Calculated properties

Within r2SCAN, Sc3 Si1 Te2 (P-3m1) is found to have a cell volume V of 144.1 Å³, a number of atoms in the cell of 6 and a volume per atom of 24.01 Å³.
TaNbCSe2 (P3m1) was studied in rev-vdW-DF2, where its cell volume V equals 87.49 Å³ and its number of formula units Z equals 1.